{"compound": "SnZnBaF6", "space_group": "P3", "method": "r²SCAN", "vibrational contribution to the entropy at 50 K [J/(mol K)]": 36.0, "vibrational contribution to the entropy at 100 K [J/(mol K)]": 99.0, "vibrational contribution to the entropy at 200 K [J/(mol K)]": 207.0, "vibrational contribution to the entropy at 298 K [J/(mol K)]": 284.4, "vibrational contribution to the entropy at 600 K [J/(mol K)]": 432.9, "vibrational contribution to the entropy at 1000 K [J/(mol K)]": 546.3}
{"compound": "MgZnTi2O6", "space_group": "R3", "method": "a learned potential, quasi-harmonic to first order, at constant pressure, without any electrons' part, on a structure that the potential relaxed and DFT didn't", "C_p at 300 K (MLIP) [J/(mol K)]": 187}
{"compound": "glassy Nb0.58Zr0.18Te0.24O2.29", "method": "r2SCAN+rVV10", "remark": "a learned potential made the glass", "vibrational entropy at 300 K [k_B per atom]": 2.45, "E_ZPE [meV/atom]": 68.8}
{"compound": "PdB2S4O16", "space_group": "P-1", "method": "r2SCAN+rVV10", "vibrational contribution to the entropy at 50 K [J/(mol K)]": 37, "vibrational contribution to the entropy at 100 K [J/(mol K)]": 99, "vibrational contribution to the entropy at 200 K [J/(mol K)]": 223, "vibrational contribution to the entropy at 298 K [J/(mol K)]": 338, "vibrational contribution to the entropy at 600 K [J/(mol K)]": 621, "vibrational contribution to the entropy at 1000 K [J/(mol K)]": 879}